tetragonal Ca2FeO3Br [P4/nmm] by r2SCAN+U+rVV10 => modulus of elasticity in shear 37.9 GPa, modulus of elasticity in tension 93.0 GPa, ν 0.23, density 4.07 g cm⁻³, bulk modulus B 43.4 GPa, universal anisotropy factor A_U 1.8
monoclinic Ag3SbSe2S2(20-1) surface [C2] by r2SCAN+rVV10 (remark: perhaps lowered by a distortion) => specific surface energy 0.4 J/m2
P42/mnm NiF2(100) on P42/nmc ZrO2(100) by r2SCAN+rVV10 => work of separation 1.08 J/m2, d_min (film–substrate) 1.90 Å, interfacial dipole 2.31 eV
monoclinic AgCdInS3 [Cm] by HSE06 => mean atomic volume 25 A^3/atom
monoclinic Ca2Ni2Zn3 [C2/m] by r²SCAN => elastic constant C44 57.7 GPa, elastic constant C55 29.3 GPa, elastic constant C66 27.6 GPa, elastic constant C15 -6.0 GPa, elastic constant C25 11.2 GPa, elastic constant C35 13.3 GPa
orthorhombic ordered HgSe0.25S0.75 [Pmn21] by r2SCAN + SOC (remark: The undoped crystal's own electrons and holes change the coefficient by 10 μV/K or more up to 10¹⁹ per cm³ at 300 K, up to 10²⁰ at 600 K and up to 10²⁰ at 900 K, and the second set's often at heavier doping and lower temperature too. Those values, of which some even have their sign reversed, hang on the overlap, and on giving electrons and holes the same relaxation time. r2SCAN can close a real gap) => intrinsic thermopower at 300 K with a scattering rate proportional to the density of states -42 uV/K, intrinsic thermopower at 600 K with a scattering rate proportional to the density of states -34 uV/K, intrinsic thermopower at 900 K with a scattering rate proportional to the density of states -32 uV/K
monoclinic NiZn [C2/m] by r²SCAN => 400–700 nm absorption cross section per volume of a sphere in water in the small-particle limit 19 μm²/μm³, 700–1350 nm absorption cross section per volume of a sphere in water in the small-particle limit 5.9 μm²/μm³
triclinic K2Cu3Se4O12 [P-1], neutral selenium vacancy defect (site 1 of 2), 42-atom supercell, referenced to the pure elements by HSE06 (remark: doubtful: it includes the strain energy of another functional's geometry) => defect formation enthalpy ΔH_f 4.8 eV
NbVSb4 [Cm] by r²SCAN (remark: metallic, and in good metals electrons carry most of the heat) => Pugh's ratio B/G 1.22, v_l 4.74 km/s, transverse acoustic velocity 2.97 km/s, Debye-averaged speed of sound 3.27 km/s, T_D 348 K, minimum lattice thermal conductivity κ_min 0.76 W/m·K
trigonal VSiC2 [P3m1], -0.5% uniaxial strain parallel to [11-20] by PBEsol => mean atomic volume 11 A^3/atom
orthorhombic La3Ni2Sn7 [Cmmm], -2.4% uniaxial strain parallel to [010] by SevenNet-0 (machine-learned potential) => mean atomic volume 25 A^3/atom
In2Sn2Se5 [C2/m] by r2SCAN+rVV10 => elastic constant C44 17.3 GPa, elastic constant C55 14.6 GPa, elastic constant C66 11.0 GPa, elastic constant C15 -3.6 GPa, elastic constant C25 -1.3 GPa, elastic constant C35 -4.5 GPa